Calculations on SrB4S7 (Pmn21) with DFT (r2SCAN) yield a cell volume per atom of 16 Å³ per atom.